With r2SCAN meta-GGA, we obtain for La3Pt4Ga2 (C2/m, #12) an interband ε2 at 0.5 eV of 69, an interband ε2 at 0.75 eV of 52, an interband ε2 at 1 eV of 36, an interband ε2 at 1.25 eV of 27, an interband ε2 at 1.5 eV of 20 and an interband ε2 at 2 eV of 14.

Calculations on CaCu2O4 (I41/a, #88) with r2SCAN meta-GGA yield a lattice thermal conductivity along the a axis at room temperature from the Boltzmann transport equation with r2SCAN of 15.06 W/mK, a component of the lattice thermal conductivity tensor along b at room temperature (DFT-r2SCAN, BTE) of 15.06 W/mK, a κph ∥ c (300 K, BTE, r2SCAN) of 20.01 W/mK, a phonon mean free path at 50% cumulative lattice thermal conductivity at room temperature (BTE, r2SCAN) of 59.7 nm, a mean κ_lat at room temperature with no phonon–isotope scattering (r2SCAN phonon BTE) of 16.91 W/mK and a τ_4ph⁻¹/τ_tot⁻¹ for heat-carrying modes (r2SCAN-BTE, T = 300 K) of 3.6 %.

Calculations on NbMnP2 (Pnma, #62) with r2SCAN meta-GGA yield a bulk modulus B0 of 136 GPa.

Calculations on MnNi3 (R-3m, #166) with r2SCAN + SOC yield a spin magnetisation of 1.46 T. In the lab, MnNi3 (Cu3Au type, ordered, Pm-3m) shows a saturation magnetisation of 1.11 T (annealed near 400 C, low temperature, approximate).